{"formula": "LaMnPtGe2", "sg": "I-4m2, No. 119", "xc": "PET-OMat-S (machine-learned potential)", "unit cell volume [Å³]": 194.5, "number of atoms in the cell": 10}
{"formula": "VTaSe4", "sg": "Cmmm, No. 65", "xc": "PET-OMat-S (machine-learned potential)", "volume of the unit cell [Å³]": 273.0, "number of formula units Z": 2, "volume per atom [Å³]": 22.75}
{"formula": "C8H5ClN4", "sg": "P-1, No. 2", "xc": "vdW-DF3-opt2", "unit cell volume [Å³]": 386.5, "number of atoms in the cell": 36}
{"formula": "HfZr3Se8", "sg": "Pmm2, No. 25", "xc": "DFT-PBE", "unit cell volume [Å³]": 290.1, "number of formula units Z": 1}
{"formula": "alpha-Gd2Si2O7", "xc": "DFT (r2SCAN)", "cell volume V [Å³]": 542.5, "number of atoms in the cell": 44}
{"formula": "CaZn5", "sg": "P6/mmm, No. 191", "xc": "DFT (LDA)", "volume of the conventional unit cell (Z = 1) [Å³]": 92.10}
{"formula": "CsYCdSe3", "sg": "Cmcm, No. 63", "xc": "LAK", "cell volume V [Å³]": 794.2, "number of formula units Z": 4}
{"formula": "ZrPt9In2", "sg": "P4/mmm", "xc": "DFT (r2SCAN)", "unit cell volume (Z = 1) [Å³]": 194.4, "volume per atom [Å³]": 16.20}
{"formula": "Rb2AgInCl6 double perovskite", "xc": "CHGNet 0.3.0+D3(BJ) (machine-learned potential)", "unit cell volume [Å³]": 1125, "number of atoms in the cell": 40}
{"formula": "YNbO4", "sg": "P2/c, No. 13", "xc": "CHGNet 0.3.0 (machine-learned potential)", "volume of the conventional unit cell [Å³]": 152.2, "number of formula units Z": 2}
{"formula": "Eu3InO", "sg": "Pm-3m, No. 221", "xc": "hybrid DFT (HSE06)", "cell volume V (Z = 1) [Å³]": 135.6}
{"formula": "NdCo6Si5Sb", "sg": "P-6m2, No. 187", "xc": "DFT-PBE", "volume of the conventional unit cell [Å³]": 174.3, "number of atoms in the cell": 13, "volume per atom [Å³]": 13.41}
{"formula": "stannite Cu2ZnGeSe4", "sg": "I-42m, No. 121", "xc": "HSE06+D3", "cell volume V (Z = 2) [Å³]": 337.6}
{"formula": "pyrite-type RuO2", "xc": "SCAN", "conventional cell volume (Z = 4) [Å³]": 113.0}
{"formula": "Ag2Ni5", "sg": "I4/mmm", "xc": "MACE-MPA-0 (machine-learned potential)", "conventional cell volume [Å³]": 180.3, "number of formula units Z": 2}
{"formula": "Sr2ZrPbO6", "sg": "Pmna, No. 53", "xc": "DFT (r2SCAN)", "unit cell volume [Å³]": 286.6, "number of atoms in the cell": 20}